Calculated properties

| Compound | Symmetry | Theory | Result |
|---|---|---|---|
| Sb4S3Se3 | P2/m | PBE+D3(BJ) | volume of the conventional unit cell 254.9 Å³; number of formula units Z 1 |
| Ti3Ta2Nb2N7 | R3m | PBE | volume of the conventional unit cell (hexagonal axes, 42 atoms) 432.5 Å³ |